Computed values

Within r2SCAN with HSE06 band edges, the V(Ta) defect in TaRhSr2O6 [I4/m] (remark: further charges may be stable) is found to have an unpaired-spin count for q = -4 of 1 and an unpaired-spin count for q = -5 of 0.00.

Within r2SCAN with HSE06 band edges, the Sc(i) defect in TaScO4 [Pnc2] (remark: further charges may be stable) is found to have an unpaired-spin count for q = +3 of 0.00, an unpaired-spin count for q = +2 of 1 and an unpaired-spin count for q = +1 of 0.00.

Within r2SCAN with HSE06 band edges, the W(Nb) defect in NbLi7O6 [R3] (remark: The perfect crystal gains by a distortion that a defect or a carrier set off in another calculation, so it is probably unstable at 0 K, and these numbers are for the undistorted form) is found to have an unpaired-spin count for q = +1 of 0.00, an unpaired-spin count for q = 0 of 1 and an unpaired-spin count for q = -1 of 2.

Within r2SCAN with HSE06 band edges, the Al(Si) defect in orthorhombic Sr2Si [Pnma] is found to have an unpaired-spin count for q = +1 of 2, an unpaired-spin count for q = 0 of 1 and an unpaired-spin count for q = -1 of 0.00.

The Cl(O) defect in V2Mg3O8 [R-3m] (Wyckoff site 18h, x = 0.15, y = 0.85, z = 0.58) was studied in r2SCAN with HSE06 band edges, where its unpaired-spin count for q = +1 equals 0.00 and its unpaired-spin count for q = 0 equals 1.

B vacancy in BPS4 [I222] was studied in r2SCAN+rVV10 with HSE06 band edges, where its unpaired-spin count for q = +1 equals 0.00, its unpaired-spin count for q = 0 equals 1, its unpaired-spin count for q = -1 equals 0.00 and its unpaired-spin count for q = -2 equals 1.

Within r2SCAN with HSE06 band edges, the Li(Sr) defect in feldspar-type Ga2SrSi2O8 (remark: further charges may be stable) is found to have an unpaired-spin count for q = 0 of 1 and an unpaired-spin count for q = -1 of 0.00.

Within r2SCAN with HSE06 band edges, the N(i) defect in GaSr3N3 [P6_3/m] is found to have an unpaired-spin count for q = +2 of 1 and an unpaired-spin count for q = 0 of 1.

Within r2SCAN with HSE06 band edges, the V(S) defect in BeMgS2 [I-42d] is found to have an unpaired-spin count for q = +2 of 0.00, an unpaired-spin count for q = +1 of 1 and an unpaired-spin count for q = 0 of 0.00.

The V(Al) defect in Al2SiTe [I-42d] was studied in r2SCAN+rVV10 with HSE06 band edges, where its unpaired-spin count for q = +1 equals 0.00, its unpaired-spin count for q = -1 equals 0.00 and its unpaired-spin count for q = -2 equals 1.

Within r2SCAN with HSE06 band edges, N on O's site in cubic BaZrO3 [Pm-3m] is found to have an unpaired-spin count for q = +3 of 2, an unpaired-spin count for q = +2 of 1, an unpaired-spin count for q = +1 of 0.00, an unpaired-spin count for q = 0 of 1 and an unpaired-spin count for q = -1 of 0.00.

Within r2SCAN+rVV10 with HSE06 band edges, the N(S) defect in Cd3Mg2TeS4 [I-4m2] (crystallographic site 4f, (x, y, z) = (0, 0.5, 0.64)) (remark: further charges may be stable) is found to have an unpaired-spin count for q = 0 of 1 and an unpaired-spin count for q = -1 of 0.00.

Within r2SCAN with HSE06 band edges, the Cl(F) defect in beta-AlF3 (Wyckoff site 16h, x = 0.18, y = 0.11, z = 0.53) is found to have an unpaired-spin count for q = +2 of 0.00, an unpaired-spin count for q = +1 of 1 and an unpaired-spin count for q = 0 of 0.00.

Within r2SCAN with HSE06 band edges, the V(P) defect in ZnMg2P2 [P3m1] (1a site at (0, 0, 0.61)) (remark: further charges may be stable) is found to have an unpaired-spin count for q = +3 of 0.00, an unpaired-spin count for q = +2 of 1, an unpaired-spin count for q = +1 of 0.00, an unpaired-spin count for q = 0 of 1 and an unpaired-spin count for q = -1 of 0.00.

The V(Te) defect in NaCl-type BaTe was studied in r2SCAN+rVV10 with HSE06 band edges (remark: further charges may be stable), where its unpaired-spin count for q = +2 equals 0.00, its unpaired-spin count for q = +1 equals 1 and its unpaired-spin count for q = 0 equals 0.00.

N on S's site in Sr2YAg5S6 [C2/m] (site 4i at 0.13 0 0.45) was studied in r2SCAN with HSE06 band edges (remark: further charges may be stable), where its unpaired-spin count for q = +1 equals 0.00, its unpaired-spin count for q = 0 equals 1 and its unpaired-spin count for q = -1 equals 0.00.

Within r2SCAN with HSE06 band edges, the N(O) defect in Ca4Si2O7F2 [P2_1/c] (Wyck. 4e, frac. coords [0.44, 0.23, 0.62]) (remark: further charges may be stable) is found to have an unpaired-spin count for q = 0 of 1 and an unpaired-spin count for q = -1 of 0.00.

Interstitial Bi in Ba4Bi2O [I4mm] was studied in r2SCAN+rVV10 with HSE06 band edges (remark: further charges may be stable), where its unpaired-spin count for q = +3 equals 0.00, its unpaired-spin count for q = +1 equals 0.00, its unpaired-spin count for q = 0 equals 1 and its unpaired-spin count for q = -1 equals 0.00.

The Mg(Ga) defect in Ga2GeO5 [Cmcm] was studied in r2SCAN with HSE06 band edges (remark: further charges may be stable), where its unpaired-spin count for q = 0 equals 1 and its unpaired-spin count for q = -1 equals 0.00.

The Mg(Sc) defect in WSc6O12 [R-3] was studied in r2SCAN with HSE06 band edges (remark: further charges may be stable), where its unpaired-spin count for q = +2 equals 1, its unpaired-spin count for q = +1 equals 0.00 and its unpaired-spin count for q = -1 equals 0.00.

The N(S) defect in InBiTeS2 [P2_1/m] (Wyck. 2e, frac. coords [0.95, 0.25, 0.12]) was studied in r2SCAN+rVV10 with HSE06 band edges, where its unpaired-spin count for q = +1 equals 0.00, its unpaired-spin count for q = 0 equals 1 and its unpaired-spin count for q = -1 equals 0.00.

The O(i) defect in Nb3AgO8 [Ibam] was studied in r2SCAN with HSE06 band edges (remark: further charges may be stable), where its unpaired-spin count for q = +1 equals 1, its unpaired-spin count for q = 0 equals 0.00 and its unpaired-spin count for q = -2 equals 0.00.

Within r2SCAN+rVV10 with HSE06 band edges, Ba on In's site in BaIn2Se4 [Fddd] (site 32h at 0.09 0.3 0.25) (remark: further charges may be stable) is found to have an unpaired-spin count for q = 0 of 1 and an unpaired-spin count for q = -1 of 0.00.

The Ta(Th) defect in β-ThCl4 was studied in r2SCAN+rVV10 with HSE06 band edges, where its unpaired-spin count for q = +1 equals 0.00, its unpaired-spin count for q = 0 equals 1 and its unpaired-spin count for q = -1 equals 2.

The Ba(Ca) defect in double perovskite CaBa2TeO6 was studied in r2SCAN with HSE06 band edges (remark: further charges may be stable), where its unpaired-spin count for q = +1 equals 1 and its unpaired-spin count for q = 0 equals 0.00.

The V(O) defect in Sc3YO6 [P2_1/m] (Wyck. 2e, frac. coords [0.47, 0.25, 0.1]) was studied in r2SCAN with HSE06 band edges (remark: further charges may be stable), where its unpaired-spin count for q = +2 equals 0.00, its unpaired-spin count for q = +1 equals 1 and its unpaired-spin count for q = 0 equals 0.00.

Within r2SCAN with HSE06 band edges, the V(Mo) defect in MoZnBa2O6 [Fm-3m] is found to have an unpaired-spin count for q = +4 of 0.00, an unpaired-spin count for q = +3 of 1, an unpaired-spin count for q = +1 of 1 and an unpaired-spin count for q = -1 of 1.

The Zn(In) defect in In2Mg2Se5 [P-3m1] was studied in r2SCAN+rVV10 with HSE06 band edges, where its unpaired-spin count for q = +1 equals 0.00, its unpaired-spin count for q = 0 equals 1 and its unpaired-spin count for q = -1 equals 0.00.

Within r2SCAN with HSE06 band edges, the V(Nb) defect in Nb3Sc11O24 [P1] (1a site at (0.39, 0.68, 0.84)) is found to have an unpaired-spin count for q = +3 of 2, an unpaired-spin count for q = +1 of 0.00, an unpaired-spin count for q = 0 of 1, an unpaired-spin count for q = -1 of 0.00 and an unpaired-spin count for q = -5 of 0.00.

The Cd(i) defect in CsNiCl3-type CdCsBr3 was studied in r2SCAN+rVV10 with HSE06 band edges (remark: further charges may be stable), where its unpaired-spin count for q = +2 equals 0.00, its unpaired-spin count for q = +1 equals 1 and its unpaired-spin count for q = 0 equals 0.00.

Ba on Cu's site in BaCuSF [P4/nmm] was studied in r2SCAN with HSE06 band edges, where its unpaired-spin count for q = +1 equals 0.00, its unpaired-spin count for q = 0 equals 1 and its unpaired-spin count for q = -1 equals 0.00.

The V(Na) defect in ErNaO2 [C2/c] (Wyck. 4e, frac. coords [0, 0.06, 0.25]) was studied in r2SCAN with HSE06 band edges (remark: further charges may be stable), where its unpaired-spin count for q = 0 equals 1 and its unpaired-spin count for q = -1 equals 0.00.